cubic potassium platinum thallium hydride KPtTlH₆ in No. 216, start: HSE06
functional: G0W0@HSE06
min. Eg^dir (G0W0, HSE06 start): 4.70 eV
G0W0 offset of the lowest direct gap above the band gap (HSE06 starting point): 0.16 eV